Computed values

## CuSc3O5 (space group P21/m, no. 11)
DFT (r2SCAN) results
unit cell volume: 207.5 Å³
number of formula units Z: 2
volume per atom: 11.53 Å³

## Pa2Co4GaP3 (space group P-4m2)
DFT (r2SCAN) results
cell volume V (10 atoms): 141.3 Å³